[r²SCAN] CoFe6Pd5 [Immm, no. 71]: hull distance = 59 meV/atom, cohesive energy (E_coh) = 4.52 eV per atom, density of states at the Fermi level = 0.69 per eV per atom, band value of the electronic specific heat coefficient = 19.4 mJ/(mol K²), crystallographic density D_x = 9.59 g/cc
[r²SCAN] Zr2RhGe2 [C2/m]: hull distance = 33 meV/atom, cohesive energy (E_coh) = 5.84 eV per atom, density of states at the Fermi level = 0.42 per eV per atom, band value of the electronic specific heat coefficient = 4.95 mJ/(mol K²), crystallographic density D_x = 8.07 g/cc
[r²SCAN] tetragonal diiron boride (Fe2B): hull distance = 0.0 meV/atom, cohesive energy (E_coh) = 5.42 eV per atom, density of states at the Fermi level = 0.50 per eV per atom, band value of the electronic specific heat coefficient = 3.54 mJ/(mol K²), crystallographic density D_x = 7.41 g/cc [experiment: Sommerfeld coefficient = 10.641 mJ/(mol K²), density = 7.3 g/cm³ (tetragonal)]
[r²SCAN] Al3CaY5 [P63/mcm, no. 193]: hull distance = 21 meV/atom, cohesive energy (E_coh) = 4.03 eV per atom, density of states at the Fermi level = 0.69 per eV per atom, band value of the electronic specific heat coefficient = 14.67 mJ/(mol K²), crystallographic density D_x = 3.88 g/cc
[r²SCAN] AuGaScZn [F-43m, no. 216]: hull distance = 114 meV/atom, cohesive energy (E_coh) = 3.44 eV per atom, density of states at the Fermi level = 0.27 per eV per atom, band value of the electronic specific heat coefficient = 2.52 mJ/(mol K²), crystallographic density D_x = 9.20 g/cc, heat of formation with spin-orbit effects included = -0.513 eV per atom
[r²SCAN] GeNb5Sn2 [I4/mcm, no. 140]: hull distance = 0.0 meV/atom, cohesive energy (E_coh) = 5.64 eV per atom, density of states at the Fermi level = 0.55 per eV per atom, band value of the electronic specific heat coefficient = 10.32 mJ/(mol K²), crystallographic density D_x = 8.77 g/cc, heat of formation with spin-orbit effects included = -0.326 eV per atom
[r²SCAN] MnNi6Zn [P4/mmm, no. 123]: hull distance = 14 meV/atom, cohesive energy (E_coh) = 4.23 eV per atom, density of states at the Fermi level = 0.58 per eV per atom, band value of the electronic specific heat coefficient = 10.96 mJ/(mol K²), crystallographic density D_x = 8.87 g/cc
[r²SCAN] ordered FeTe1.5S0.5 [Pm, no. 6]: hull distance = 127 meV/atom, cohesive energy (E_coh) = 3.28 eV per atom, density of states at the Fermi level = 0.59 per eV per atom, band value of the electronic specific heat coefficient = 4.20 mJ/(mol K²), crystallographic density D_x = 6.23 g/cc, heat of formation with spin-orbit effects included = -0.101 eV per atom
[r²SCAN] Ca3Ga2Si [Pnma, no. 62]: hull distance = 82 meV/atom, cohesive energy (E_coh) = 3.26 eV per atom, density of states at the Fermi level = 0.61 per eV per atom, band value of the electronic specific heat coefficient = 8.58 mJ/(mol K²), crystallographic density D_x = 3.08 g/cc
[r²SCAN] Ag2Ga3Sc3 [Cmcm, no. 63]: hull distance = 39 meV/atom, cohesive energy (E_coh) = 3.78 eV per atom, density of states at the Fermi level = 0.58 per eV per atom, band value of the electronic specific heat coefficient = 10.88 mJ/(mol K²), crystallographic density D_x = 6.13 g/cc
[r²SCAN] Ba2IrAu [P21/m]: hull distance = 37 meV/atom, cohesive energy (E_coh) = 4.17 eV per atom, density of states at the Fermi level = 0.72 per eV per atom, band value of the electronic specific heat coefficient = 6.76 mJ/(mol K²), crystallographic density D_x = 8.46 g/cc, heat of formation with spin-orbit effects included = -0.506 eV per atom
[r²SCAN] RhSn2 [I4/mcm, no. 140]: hull distance = 51 meV/atom, cohesive energy (E_coh) = 4.34 eV per atom, density of states at the Fermi level = 0.39 per eV per atom, band value of the electronic specific heat coefficient = 2.76 mJ/(mol K²), crystallographic density D_x = 9.56 g/cc, heat of formation with spin-orbit effects included = -0.350 eV per atom [experiment: RhSn2 (CoGe2 type): density = 9.39 g/cm³ (low-temperature form)]